DFT results

| formula | space group | method | result |
|---|---|---|---|
| GaB3N3P | P3m1 | DFT (PBEsol) | cell volume 69.18 Å³; number of formula units Z 1; volume per atom 8.648 Å³ |
| ZrCuGa5 | P4/mmm | DFT (r2SCAN) | unit-cell volume 117.0 Å³; number of atoms in the cell 7; volume per atom 16.71 Å³ |